We ran r²SCAN on CdIn5Ga4 (P4/mmm, #123) and found that its states at the Fermi level per eV per atom of its element (Cd 4d) is 0.007, its states at the Fermi level per eV per atom of its element (In 5s) is 0.12, its states at the Fermi level per eV per atom of its element (In 5p) is 0.25, its states at the Fermi level per eV per atom of its element (Ga 4s) is 0.11 and its states at the Fermi level per eV per atom of its element (Ga 4p) is 0.26.
When C4H10NO5Re (Pca2_1, #29) (at p = 0.5 GPa) is calculated with rVV10 (remark: doubtful), the hole mass (harmonic mean over directions) is 6.751 m_e.
When electrons trapped by the film itself in a-Ga40O60 (site-to-site average) is calculated with HSE (remark: this method failed its lab check; a learned potential made the glass; often metastable), the transition level above valence band (0/-2) is 4.27 eV and the transition level below conduction band (0/-2) is -0.53 eV.
We ran r2SCAN+U on the (001) surface of Ca2MnWO6 (P21/c) (ending in half a plane of Ca over O, O, O, MnW, O, O, O, 2 Ca and O) and found that its calculated gap at face is 2.27 eV.
When ZrCu4Al8 (I4/mmm, #139) is calculated with r²SCAN (remark: metallic, and in good metals electrons carry most of the heat), the bulk over shear modulus is 1.80, the longitudinal sound speed is 6.63 km/s, the transverse sound speed is 3.74 km/s, the mean sound speed is 4.16 km/s, the Debye temperature is 509 K and the minimum lattice thermal conductivity is 1.3 W/(m K).
We ran r²SCAN on MgTiNi2Bi2 (I-42d, #122) and found that its electrons per atom (filled shells, Bi 6p) is 4.0 and its band centre from the valence band top (filled shells, Bi 6p) is -3.65 eV.
When InIr2Te3 (P-3m1, #164) is calculated with r2SCAN+rVV10, the interband ε2 (0.5 eV) is 52, the interband ε2 (0.75 eV) is 46, the interband ε2 (1 eV) is 32, the interband ε2 (1.25 eV) is 20, the interband ε2 (1.5 eV) is 19 and the interband ε2 (2 eV) is 18.
We ran r2SCAN+rVV10 on Cs2PdSe8 (I4_1/acd, #142) and found that its mean Bader charge (Cs) is 0.82 e, its mean Bader charge (Pd) is 0.08 e and its mean Bader charge (Se) is -0.21 e.
We ran r²SCAN on chalcopyrite InGaP2 (I-42d, #122) (evaluated at temperature T = 600 K) and found that its frequency below which heat is carried (50%) is 53 cm-1 and its frequency below which heat is carried (90%) is 102 cm-1.
We ran r2SCAN + spin-orbit coupling on LaIrF6 (P-31c) and found that its valence spin splitting is 0.00 meV, its valence spin splitting coefficient α is 0.00 eV Å, its conduction spin splitting is 0.00 meV and its conduction spin splitting coefficient α is 0.00 eV Å.
When a (001) slab of Ba2SrIn2O6 (I4/mmm, #139) (O termination above Ba) is calculated with r²SCAN, the tensile surface stress averaged over directions is 1.6 N/m.
When a (130) slab of AgZnInTe3 (C222_1, #20) is calculated with r2SCAN+rVV10, the surface energy is 0.40 J/m².
When Ag3F5 (C2/m, #12) is calculated with r²SCAN, the mean Bader basin volume (Ag) is 17.3 Å³ and the mean Bader basin volume (F) is 13.5 Å³.
When Sr3Si2As4 (C2/c) is calculated with r2SCAN+rVV10 and r2SCAN, the mean longitudinal polar phonon is 24 meV.
We ran HSE on K2MoOF5 (I4mm, #107) (remark: doubtful: two programs disagree under PBEsol) and found that its volume is 17.7 Å³ per atom.
We ran r²SCAN on SrCa2MgAg4 (R-3m, #166) and found that its volume is 24.9 Å³ per atom.